First-principles data

Compound & Symmetry & Method & Tuned share of exact exchange at short range [%] & Spread of the Wannier function that it's tuned on [Å²] \\
\hline
β-GaS & P63/mmc & an optimally tuned hybrid (PBE-based) & 27.4 & 2.17 \\
BaO$_9$Si$_4$ & P321, no. 150 & an optimally tuned hybrid (PBE-based) & 35.2 & 0.85 \\